DFT results

La4CuAg2In in R-3m by SOGGA -> unit-cell volume (hexagonal axes) 620.6 Å³, number of formula units Z 3
Zr4CrN5 in I4/m by DFT (PBEsol) -> volume of the unit cell 226.2 Å³, number of formula units Z 2, volume per atom 11.31 Å³